Formula & Space group & Method & Conventional cell volume [Å³] & Number of atoms in the cell \\
\hline
MgZn2S3 & P3m1 & PBEsol & 121.7 & 6 \\